Q: What does r²SCAN with hybrid band edges give for amorphous Sc0.8Al0.2O1.29N0.14 deposited on GaN (remark: a learned potential made the glass)?
A: The hole barrier height is 0.355 eV.

Q: What does r²SCAN+rVV10 give for triclinic C16H15NO2S (P-1, no. 2)?
A: The hole effective mass along a is 4.3 m0.

Q: What does DFT-HSE06 give for Pb_Si in Si2N2O glass (remark: this method missed its lab check in oxides; a learned potential made the glass)?
A: The std. dev. over sites, vertical level vs. VBM, 0 → -1 is 0.40 eV, the std. dev. over sites, vertical level vs. VBM, -1 → 0 is 0.45 eV and the std. dev. over sites, vertical level vs. VBM, -1 → -2 is 0.41 eV.

Q: What does DFT-HSE06 give for electrons in cubic Ba2PrSbO6 (Fm-3m, no. 225)?
A: The Seebeck coefficient at 900 K and a carrier concentration of 1e+18 cm⁻³ is -548 μV/K, the Seebeck coefficient at 900 K and a carrier concentration of 1e+19 cm⁻³ is -354 μV/K, the Seebeck coefficient at 900 K and a carrier concentration of 1e+20 cm⁻³ is -197 μV/K and the Seebeck coefficient at 900 K and a carrier concentration of 1e+21 cm⁻³ is -114 μV/K.

Task: estimate the r²SCAN+rVV10 result for monoclinic Cs2VTe2S (C2/m, no. 12).
Answer: distance to the convex hull 68 meV/atom, energy of cohesion 3.54 eV/atom, mass density 4.16 g cm⁻³ and DFT+SOC formation energy -1.111 eV/atom

Task: estimate the DFT-r2SCAN result for tetragonal AgInSiS4 (I-4, no. 82) (for T = 300 K).
Answer: phonon frequency below which 50% of the heat is carried for a grain size of 100 nm 35 cm⁻¹ and phonon frequency below which 90% of the heat is carried for a grain size of 100 nm 83 cm⁻¹

Task: estimate the HSE06+D3(BJ) result for a sheet of Nb3Se2 (I4/mmm) (3 layers) (remark: doubtful).
Answer: work function 3.98 eV

Q: What does r²SCAN+U give for monoclinic Ba2CoTiO6 (C2/m, no. 12)?
A: The bulk elastic modulus is 122 GPa.